Simulation summary

With PBEsol+DMFT, we obtain for NiPtAu2Ag4 (Pm) (1 + 1 superlattice) a largest lasting moment of a d shell in the paramagnet of 0.617 μB and a largest instantaneous moment of a d shell of 1.040 μB.

With r2SCAN, we obtain for Ti₂O(PO₄)₂·2H₂O (P-1) an electrons per atom (filled shells, Ti 3d) of 1.9, a band centre from the valence band top (filled shells, Ti 3d) of -3.56 eV, an electrons per atom (filled shells, H 1s) of 0.3, a band centre from the valence band top (filled shells, H 1s) of -7.07 eV, an electrons per atom (filled shells, P 3p) of 1.0 and a band centre from the valence band top (filled shells, P 3p) of -5.19 eV.

Calculations on TaNb₂In (P4/mmm) with r2SCAN yield a reflectance (450 nm) of 53 %, a reflectance (550 nm) of 57 %, a reflectance (633 nm) of 55 % and a reflectance (650 nm) of 56 %.

With r2SCAN with HSE06 band edges, we obtain for a hydrogen interstitial in Ag₁₀Si₄O₁₃ (P-1) (chemical potentials set by the host's decomposition products) a formation energy with Fermi level at valence band top (charge +1) of -0.13 eV, a formation energy with Fermi level at valence band top (charge 0) of 1.45 eV and a formation energy with Fermi level at valence band top (charge -1) of 3.50 eV.

With r2SCANh, we obtain for Na₂Zn₄W₄SiO₁₆F₆ (C2/m) a static dielectric constant of 15.0.

With HSE06, we obtain for YNi₂In (P6₃/mmc) (remark: doubtful: it includes the strain energy of another functional's geometry) a formation energy of -0.46 eV per atom.

With r2SCAN+rVV10, we obtain for Mg3ZnTe4 (P-43m) an energy above hull of 15 meV/atom, a cohesive energy of 3.03 eV/atom, a density of 4.20 g/cm³ and a formation energy with spin-orbit coupling of -0.881 eV/atom.

With r2SCAN+rVV10 with HSE06 band edges, we obtain for the 2D heterostructure WTeSe/SnSe₂ (remark: this method failed a lab check: barrier for holes) a hole barrier from the lower sheet into the upper of -0.996 eV.

Calculations on Sc₂Mg₃Ga₃ (Pm) with r2SCAN yield a states at the Fermi level per eV per atom of its element (Sc 3d) of 0.81, a states at the Fermi level per eV per atom of its element (Ga 4s) of 0.043 and a states at the Fermi level per eV per atom of its element (Ga 4p) of 0.32.

Calculations on Al₃TiN₄ (P-43m) with r2SCAN yield a magnetic moment of 0.10 μB per atom.

With r2SCAN, we obtain for Mg₃Cu₄Ga₂ (C2/m) a reflectance (450 nm) of 54 %, a reflectance (550 nm) of 72 %, a reflectance (633 nm) of 78 % and a reflectance (650 nm) of 79 %.

With PBEsol+DMFT, we obtain for Ni₃Cu₇ (C2/m) a largest lasting moment of a d shell in the paramagnet of 0.198 μB, a largest instantaneous moment of a d shell of 0.975 μB and a mass enhancement of the quasiparticles of 1.506.

With r2SCAN+rVV10 shifted to the HSE06 gap, we obtain for C₂₂H₁₃IO₂ (P-1) a refractive index at long wavelengths of 1.87, an electronic permittivity of 3.48, a refractive index at 589 nm of 1.94, a birefringence at long wavelengths of 0.218, a birefringence at 589 nm of 0.261 and a Abbe number of 16.

Calculations on RhPd₄Zn₅ (P4/mmm) ([001] axis strained uniaxially by +2%) with MACE-MPA-0 (machine-learned potential) yield a volume of 14.3 Å³ per atom.

With r2SCAN with HSE06 band edges, we obtain for a native sulfur interstitial in monoclinic Cu₂SiS₃ (Cc) (remark: further charges may be stable) an emission width at 300 K (hole capture at charge -2) of 0.29 eV.

With r2SCAN, we obtain for UIrB₃ (P6₃/mmc) an interband ε2 (0.5 eV) of 34, an interband ε2 (0.75 eV) of 25, an interband ε2 (1 eV) of 20, an interband ε2 (1.25 eV) of 20, an interband ε2 (1.5 eV) of 20 and an interband ε2 (2 eV) of 22.

With r2SCAN+U+rVV10, we obtain for SrIn₂TiF₈ (P2/m) (remark: has imaginary modes; without LO-TO splitting) a highest zone-center phonon of 599 cm⁻¹.

With r2SCAN+rVV10 with HSE06 band edges, we obtain for a beryllium vacancy in Zn₃BeTe₄ (P-43m) (remark: further charges may be stable) a transition level above valence band (-1/-2) of 0.58 eV and a transition level below conduction band (-1/-2) of 2.20 eV.

Calculations on Y3O2 (R-3m) with r2SCAN (remark: doubtful: the average over energy may be far from the value at the Fermi level itself, and can even change the other way) yield a density of states within about 0.2 eV of the Fermi level of 0.716 states/eV per atom.

Calculations on Ca₃IrO₆ (R-3) with r2SCAN yield a magnetic moment of 0.00 μB per atom.

Calculations on GeSiSe4 (I-4c2) with r2SCAN+rVV10 yield a density of 4.26 g/cm³, an energy above competing phases of 7 meV/atom and a cohesive energy of 3.68 eV/atom.

Calculations on xenotime-type LuPO₄ with HSEsol yield a theoretical least direct gap of 8.07 eV, a density of 6.63 g/cm³ and an energy above competing phases of -177 meV/atom. In the lab, it shows a band gap of 8.27 eV (approximate value) and a density of 6.53 g/cm³.

Calculations on Bi₂NiO₆ (P4₂/mnm) with r2SCAN+U yield a bulk over shear modulus of 2.30, a longitudinal sound speed of 5.39 km/s, a transverse sound speed of 2.83 km/s, a mean sound speed of 3.16 km/s, a Debye temperature of 404 K and a minimum lattice thermal conductivity of 1.1 W/(m K).

With r2SCAN+rVV10, we obtain for Tl₂HfSe₃ (P2₁/m) (evaluated at temperature T = 300 K) a median speed (heat carriers along the worst direction) of 0.98 km/s and a median lifetime (heat carriers along the worst direction) of 12 ps.

Calculations on TiFe₄Sn (F-43m) with r2SCAN yield a mean Bader basin volume (Ti) of 10.9 Å³, a mean Bader basin volume (Fe) of 13.2 Å³ and a mean Bader basin volume (Sn) of 19.4 Å³.

With r2SCAN shifted to the HSE06 gap, we obtain for K₄IrO₅ (I4) a refractive index at long wavelengths of 1.94, an electronic permittivity of 3.78, a refractive index at 589 nm of 2.10, a birefringence at long wavelengths of 0.234, a birefringence at 589 nm of 0.346 and an onset of direct absorption at 1 per μm of 2.43 eV.

Calculations on Hf4Ti2In3N3 (C2/c) with r2SCAN yield a field gradient Vzz (Ti) of 1.39 ×10²¹ V/m², a field gradient's asymmetry (Ti) of 0.21, a quadrupole coupling size (Ti) of 8.27 MHz and a highest NQR line (Ti) of 1.76 MHz.

With r2SCAN with HSE06 band edges, we obtain for a native sulfur interstitial in Ag₄P₂S₇ (C2/c) a transition level above valence band (+1/0) of 0.51 eV, a transition level below conduction band (+1/0) of 2.39 eV, a transition level above valence band (0/-2) of 1.98 eV and a transition level below conduction band (0/-2) of 0.92 eV.

With HSE06, we obtain for Rb2NaP (P63/mmc) a lowest optical phonon at the zone centre (negative if imaginary) of 50.73 cm⁻¹.

With HSE06, we obtain for Ba3SrO4 (Pm-3m) a theoretical band gap of 3.45 eV.

With r2SCAN, we obtain for BiO₂ (Pmc2₁) an electronic permittivity of 5.54, an ionic permittivity of 10.6, a refractive index of 2.35, a birefringence of 0.218, a reflectance below the gap of 0.163 and an electronic polarisability of 7.56 Å³ per formula unit.

Calculations on a titanium vacancy in BaTi₂O₅ (Pnma) (4c position, (x, y, z) = (0.15, 0.25, 0.59)) with r2SCAN with HSE06 band edges yield a transition level above valence band (+3/+2) of 0.84 eV, a transition level below conduction band (+3/+2) of 3.69 eV, a transition level above valence band (+2/+1) of 0.93 eV and a transition level below conduction band (+2/+1) of 3.61 eV.